Computed values

With DFT-r2SCAN, we obtain for a dilute Cr impurity in tetragonal SnTeZr (space group P4/nmm, no. 129) (remark: it replaces Zr) a solution energy referenced to the solute chemical potential at saturation of 0.90 eV, a volume change ΔV of 0.1 Å³ per solute atom and a magnetic moment of the solute atom of 3.9 μ_B.
Calculations on a dilute Si impurity in trigonal HfMnSb2 (space group P-3m1, no. 164) with DFT-r2SCAN (remark: it replaces Sb) yield a solution energy referenced to the solute chemical potential at saturation of 1.20 eV and a volume change ΔV of -10.3 Å³ per solute atom.